Computed values

[r2SCAN+rVV10] Hf₀.₆₁₉Mo₀.₃₈₁S₂ (P3̄m1), random substitutional alloy: mean magnitude of ms(Mo) inside atomic spheres = 0.50 μB
[r2SCAN+U] Ca₀.₂₅Sr₀.₇₅V₄O₉ (P4/n), random substitutional alloy: mean magnitude of ms(V) inside atomic spheres = 0.70 μB
[r2SCAN meta-GGA] Fe₀.₇₅Cd₀.₂₅Pt (P4/mmm), random substitutional alloy: mean magnitude of ms(Fe) inside atomic spheres = 3.32 μB, mean magnitude of ms(Pt) inside atomic spheres = 0.34 μB
[r2SCAN+U] YTi₀.₁₂₅Al₀.₈₇₅O₃ (Pnma), random substitutional alloy: mean magnitude of ms(Ti) inside atomic spheres = 0.66 μB